Simulation summary

Au1 Ge1 Th1 [No. 187] by r2SCAN -> formation energy from the elements -0.81 eV/atom
AgCaCl3 [C2/m], temperature: 300 by PET-OMAD, anharmonic (SCPH) (on a structure that the potential relaxed and DFT didn't) -> MLIP-based SCPH lowest static phonon frequency of the superlattice at room temperature -7 1/cm, static-limit frequency of the lowest-lying mode that doubles the unit cell, from SCPH at room temperature with a machine-learned force field -7 1/cm, degree of anharmonicity σ at room temperature from SCPH with a machine-learning potential 0.42, vibrational free energy at room temperature from SCPH with a machine-learned potential -45.6 meV per atom
Al2 Sb2 Sn1 [No. 62] by HSE06+D3 -> formation energy from the elements -0.10 eV/atom
Cu1 Rh1 [No. 156] by r2SCAN -> formation energy from the elements 0.06 eV/atom
Al1 Na1 Sn2 [No. 19] by PBE -> magnetic moment 0.00 Bohr magnetons per atom
Na2 Ni3 S4 [No. 70] by r2SCAN -> magnetic moment 0.00 Bohr magnetons per atom
Gd1 Na1 Se2 [No. 166] by r2SCAN+rVV10 -> V/N 25.6 Å3/atom
Au2Ga2Sb [I4/mmm] by r2SCAN, from the optical spectrum -> Drude plasma frequency 7.43 eV